Computed values

Formula; Symmetry; Method; Total magnetic moment [μB per formula unit]
SiSeS; Pna21, orthorhombic; HSE06+D3; 0.00
magnesium palladium antimonide Mg5Pd5Sb; Pmm2, orthorhombic; r²SCAN+rVV10; 0.00